Calculated properties

r2SCAN run on BaGeB2Se6 in #1, temperature: 600 K finished: intragrain lattice thermal conductivity along a for a grain size of 100 nm = 0.90 W m-1 K-1, b-axis κph within one 100 nm crystallite = 0.77 W m-1 K-1, phonon thermal conductivity in the c direction inside one 100 nm grain = 0.75 W m-1 K-1
r2SCAN run on zinc diselenite in #60, temperature: 300 K finished: intragrain lattice thermal conductivity along a for a grain size of 100 nm = 1.9 W m-1 K-1, b-axis κph within one 100 nm crystallite = 1.4 W m-1 K-1, phonon thermal conductivity in the c direction inside one 100 nm grain = 1.7 W m-1 K-1
r2SCAN+U+rVV10 run on CdCl2-type cobaltous chloride in #166, temperature: 300 K finished: intragrain lattice thermal conductivity along a for a grain size of 100 nm = 6.2 W m-1 K-1, b-axis κph within one 100 nm crystallite = 6.2 W m-1 K-1, phonon thermal conductivity in the c direction inside one 100 nm grain = 0.81 W m-1 K-1
r2SCAN+U run on CaMn(CO3)2 in #148, temperature: 600 K finished: intragrain lattice thermal conductivity along a for a grain size of 100 nm = 2.3 W m-1 K-1, b-axis κph within one 100 nm crystallite = 2.3 W m-1 K-1, phonon thermal conductivity in the c direction inside one 100 nm grain = 1.9 W m-1 K-1
r2SCAN run on monoclinic silicon diphosphate, temperature: 600 K finished: intragrain lattice thermal conductivity along a for a grain size of 100 nm = 4.5 W m-1 K-1, b-axis κph within one 100 nm crystallite = 3.4 W m-1 K-1, phonon thermal conductivity in the c direction inside one 100 nm grain = 3.7 W m-1 K-1
r2SCAN+rVV10 run on Sr2Bi2Te5 in #164, temperature: 300 K finished: intragrain lattice thermal conductivity along a for a grain size of 100 nm = 1.7 W m-1 K-1, b-axis κph within one 100 nm crystallite = 1.7 W m-1 K-1, phonon thermal conductivity in the c direction inside one 100 nm grain = 0.53 W m-1 K-1
r2SCAN+U run on Sr3Ni2O6 in #167, temperature: 300 K finished: intragrain lattice thermal conductivity along a for a grain size of 100 nm = 3.1 W m-1 K-1, b-axis κph within one 100 nm crystallite = 3.1 W m-1 K-1, phonon thermal conductivity in the c direction inside one 100 nm grain = 4.0 W m-1 K-1
r2SCAN+rVV10 run on ordered Zr0.5Ti0.5S3 in #6, temperature: 600 K finished: intragrain lattice thermal conductivity along a for a grain size of 100 nm = 2.5 W m-1 K-1, b-axis κph within one 100 nm crystallite = 4.3 W m-1 K-1, phonon thermal conductivity in the c direction inside one 100 nm grain = 0.51 W m-1 K-1
r2SCAN run on europium oxide fluoride in #166, temperature: 300 K finished: intragrain lattice thermal conductivity along a for a grain size of 100 nm = 6.2 W m-1 K-1, b-axis κph within one 100 nm crystallite = 6.2 W m-1 K-1, phonon thermal conductivity in the c direction inside one 100 nm grain = 3.9 W m-1 K-1
r2SCAN run on Nd4Cu2O7 in #12, temperature: 300 K finished: intragrain lattice thermal conductivity along a for a grain size of 100 nm = 1.5 W m-1 K-1, b-axis κph within one 100 nm crystallite = 3.3 W m-1 K-1, phonon thermal conductivity in the c direction inside one 100 nm grain = 2.6 W m-1 K-1
r2SCAN+U run on orthorhombic perovskite NaCoF3, temperature: 300 K finished: intragrain lattice thermal conductivity along a for a grain size of 100 nm = 2.2 W m-1 K-1, b-axis κph within one 100 nm crystallite = 2.4 W m-1 K-1, phonon thermal conductivity in the c direction inside one 100 nm grain = 2.3 W m-1 K-1
r2SCAN run on SrB2S4 in P21/c, at 600 K finished: intragrain lattice thermal conductivity along a for a grain size of 100 nm = 0.81 W m-1 K-1, b-axis κph within one 100 nm crystallite = 1.3 W m-1 K-1, phonon thermal conductivity in the c direction inside one 100 nm grain = 1.4 W m-1 K-1